Calculated properties

[r2SCAN with HSE06 band edges] ordered Mg0.75Zn0.25O (P-43m), Co-for-Mg substitution (CoMg), at the defect's most favorable μ limit (remark: further charges may be stable): E_f(q = +2, EF = E_VBM) = -2.67 eV, E_f(q = +1, EF = E_VBM) = -2.10 eV, E_f(q = 0, EF = E_VBM) = 0.06 eV